DFT results

TlCaSr4Ge2 [I4/mcm, no. 140] was studied in DFT (r2SCAN), where its unit-cell volume equals 1087 Å³ and its number of atoms in the cell equals 32.
Within DFT (r2SCAN), ordered Sc0.1Al0.9N [P3m1, no. 156] is found to have a unit cell volume (20 atoms) of 212.4 Å³.
ZrAgZn [P-6m2] was studied in hybrid DFT (HSE06), where its volume of the unit cell equals 53.86 Å³ and its number of formula units Z equals 1.
Within optPBE-vdW, Co [P6/mmm, no. 191] is found to have a volume of the conventional unit cell of 33.19 Å³, a number of atoms in the cell of 3 and a volume per atom of 11.06 Å³.
Within DFT (r2SCAN), AlInTi2C [P4/mmm, no. 123] is found to have a conventional cell volume (5 atoms) of 73.80 Å³.
Within TM, RhV [Cmmm, no. 65] is found to have a unit cell volume of 107.1 Å³ and a number of atoms in the cell of 8.
W6BeO12 [R3, no. 146] was studied in DFT (PBEsol), where its volume of the unit cell (hexagonal axes) equals 692.0 Å³ and its number of formula units Z equals 3.
Within DFT (r2SCAN), Pt3RuCe4 [Pmm2, no. 25] is found to have a unit cell volume of 187.2 Å³ and a number of formula units Z of 1.
Pt5Fe [C2/m, no. 12] was studied in DFT (PBEsol), where its unit cell volume (Z = 2) equals 174.9 Å³.
Within DFT (r2SCAN), CaB3N [P2_1/c, no. 14] is found to have a cell volume of 203.0 Å³ and a number of formula units Z of 4.
AlB7N8 [Pmm2, no. 25] was studied in PBE+D3(BJ), where its volume of the unit cell (Z = 1) equals 153.7 Å³ and its volume per atom equals 9.607 Å³.
BiCoRbCl6 [P312, no. 149] was studied in hybrid DFT (HSE06), where its volume of the conventional unit cell equals 292.1 Å³ and its number of formula units Z equals 1.
AlAgSe2 [R-3m, no. 166] was studied in DFT (r2SCAN), where its cell volume V (hexagonal axes, 12 atoms) equals 277.5 Å³.
Sb2S2Se [R-3m, no. 166] was studied in r2SCAN+rVV10, where its cell volume V (hexagonal axes, Z = 3) equals 379.2 Å³.
MgCdHgSe3 [P3m1] was studied in MACE-MPA-0 (machine-learned potential), where its unit cell volume (Z = 1) equals 176.9 Å³ and its volume per atom equals 29.48 Å³.
HgZnS2 [P3m1] was studied in Stillinger-Weber (force field), where its unit cell volume equals 89.26 Å³, its number of formula units Z equals 1 and its volume per atom equals 22.31 Å³.
Within DFT (r2SCAN), bcc Mg is found to have a unit cell volume (2 atoms) of 44.80 Å³ and a volume per atom of 22.40 Å³.
Within r2SCAN+rVV10, Bi2Ca [I4_1/amd, no. 141] is found to have a volume of the unit cell of 733.4 Å³ and a number of atoms in the cell of 24.
Within r2SCAN+D3(BJ), RbScTe2 [P63/mmc] is found to have a volume of the unit cell (Z = 2) of 268.0 Å³.
Within r2SCAN+rVV10, Bi3Te2S2 [R-3m, no. 166] is found to have a volume of the conventional unit cell (hexagonal axes, 21 atoms) of 629.2 Å³.
Within DFT (PBEsol), ZrO2 [P42/nmc] is found to have a cell volume V (Z = 2) of 66.06 Å³.
Zn2GaLa2Ge [P-6m2, no. 187] was studied in MS1, where its unit cell volume equals 139.8 Å³, its number of atoms in the cell equals 6 and its volume per atom equals 23.30 Å³.
SnMg2GeO6 [Cm, no. 8] was studied in PET-OMat-S (machine-learned potential), where its unit cell volume equals 244.9 Å³ and its number of formula units Z equals 2.
Within DFT (LDA), Hg5Be3S6Se2 [P3m1, no. 156] is found to have a unit-cell volume of 336.6 Å³ and a number of atoms in the cell of 16.
AlSeH [P1, no. 1] was studied in HSE06+D3(BJ), where its unit-cell volume equals 122.8 Å³ and its number of formula units Z equals 2.
Within DFT (PBEsol), ordered ZnS0.5Se0.5 [Pm, no. 6] is found to have a conventional cell volume (16 atoms) of 332.5 Å³ and a volume per atom of 20.78 Å³.
MgZn3Se2Te2 [P3m1] was studied in DFT (PBEsol), where its cell volume V equals 210.3 Å³ and its number of formula units Z equals 1.
Within PET-OMat-S (machine-learned potential), rock-salt InN is found to have a unit cell volume (8 atoms) of 104.8 Å³ and a volume per atom of 13.09 Å³.
Re3Si [Fm-3m, no. 225] was studied in DFT (r2SCAN), where its unit-cell volume equals 224.4 Å³ and its number of formula units Z equals 4.
In2Sc2N3 [R-3m, no. 166] was studied in DFT (r2SCAN), where its unit cell volume (hexagonal axes) equals 284.6 Å³ and its number of atoms in the cell equals 21.
Au2AgCo3Sb6 [R-3, no. 148] was studied in DFT (r2SCAN), where its cell volume (hexagonal axes) equals 714.9 Å³ and its number of atoms in the cell equals 36.
Within r2SCAN+rVV10, BiSrNaI2 [P4/nmm, no. 129] is found to have a unit cell volume (10 atoms) of 345.8 Å³.